DFT results

PET-OMAD-S+D3(BJ) (machine-learned potential) gives K2CuAs (Cmcm) a unit cell volume of 396.7 Å³, a number of formula units Z of 4 and a volume per atom of 24.80 Å³.
PBEsol predicts that CuTlO2 (P63/mmc) has a unit cell volume of 124.1 Å³ and a number of atoms in the cell of 8.
PBEsol gives Y2PdAs2 (P63mc) a unit cell volume of 211.6 Å³, a number of formula units Z of 2 and a volume per atom of 21.16 Å³.
r2SCAN+rVV10 gives Sb3Te2 (R-3m) a unit cell volume (hexagonal axes) of 468.6 Å³ and a number of atoms in the cell of 15.
LDA gives Sc4GeSe2Te (P2/m) a unit cell volume of 163.7 Å³, a number of formula units Z of 1 and a volume per atom of 20.47 Å³.
r2SCAN predicts that SrAgCuGe2 (I-4m2) has a unit cell volume of 200.2 Å³ and a number of atoms in the cell of 10.
r2SCAN gives Ca8AuP5 (I-4) a unit cell volume (28 atoms) of 675.1 Å³.
r2SCAN predicts that Mg5Pd4Pt (P4/mmm) has a unit cell volume (10 atoms) of 155.8 Å³.
r2SCAN predicts that K4Ca4AsP3 (I4mm) has a unit cell volume (24 atoms) of 765.5 Å³.
r2SCAN+rVV10 gives HfZrTaTe2Se4 (Cm) a unit cell volume (18 atoms) of 475.5 Å³.
PET-OMat-S (machine-learned potential) predicts that NiCuAl (P3m1) has a unit cell volume (Z = 1) of 37.33 Å³.
r2SCAN+U predicts that Ba2FeWO6 (R-3m) has a unit cell volume (hexagonal axes) of 840.6 Å³ and a number of atoms in the cell of 60.
r2SCAN predicts that BaAl2AuZn (I4mm) has a unit cell volume of 226.3 Å³ and a number of atoms in the cell of 10.
LDA gives tetragonal germanium phosphide a unit cell volume of 68.66 Å³ and a number of atoms in the cell of 4.
r2SCAN+rVV10 gives Th2GeSiF16 (Pm) a unit cell volume of 290.2 Å³, a number of atoms in the cell of 20 and a volume per atom of 14.51 Å³.
PBEsol gives MgCdY6Si4 (P4/mmm) a unit cell volume of 270.2 Å³ and a number of formula units Z of 1.
PBE predicts that Ga2Al3P4As (R3m) has a unit cell volume (hexagonal axes, 30 atoms) of 641.8 Å³.
r2SCAN gives Chevrel phase LuMo6S8 a unit cell volume (hexagonal axes, 45 atoms) of 809.1 Å³.
PBEsol predicts that Mg2AlO4 (I4/mmm) has a unit cell volume of 138.7 Å³ and a number of atoms in the cell of 14.
r2SCAN+rVV10 gives K2Ca3Cl8 (C2/m) a unit cell volume of 801.1 Å³, a number of formula units Z of 2 and a volume per atom of 30.81 Å³.
r2SCAN predicts that Ba2AgAu3 (Fmmm) has a unit cell volume of 1373 Å³ and a number of formula units Z of 8.
PET-OMat-S (machine-learned potential) gives Mg3CdPbO6 (R3m) a unit cell volume (hexagonal axes, 33 atoms) of 469.3 Å³.
PBE+U predicts that Cr2(SO4)3 (R-3) has a unit cell volume (hexagonal axes, 102 atoms) of 1320 Å³ and a volume per atom of 12.94 Å³.
PBE predicts that CuPt-type InGaAs2 has a unit cell volume (hexagonal axes) of 319.9 Å³ and a number of formula units Z of 3.
PBE predicts that Lu4Fe3B6 (C2/m) has a unit cell volume of 337.5 Å³, a number of atoms in the cell of 26 and a volume per atom of 12.98 Å³.
PBEsol predicts that CsMgTlTe2 (C2/m) has a unit cell volume (Z = 4) of 781.9 Å³.
PBE+D3(BJ) gives Au (Fm-3m) a unit cell volume (4 atoms) of 68.95 Å³ and a volume per atom of 17.24 Å³.
PBE predicts that BaAu3 (Pm-3m) has a unit cell volume of 101.1 Å³ and a number of formula units Z of 1.
r2SCAN+U gives ludwigite Ni2MnO2(BO3) a unit cell volume (36 atoms) of 338.0 Å³.
r2SCAN+rVV10 gives Sr2CaP2 (Cmc21) a unit cell volume of 593.8 Å³ and a number of atoms in the cell of 20.
r2SCAN gives SrCa2SnH2 (Cmcm) a unit cell volume (24 atoms) of 564.2 Å³.
HISS predicts that Zn3GeS4 (Pmm2) has a unit cell volume of 171.7 Å³ and a number of atoms in the cell of 8.